epsilon-iron monosilicide
functional: HISS
theoretical electronic band gap at the HISS level: 0.00 eV
experiment: band gap 0.06 eV (B20, approximate value)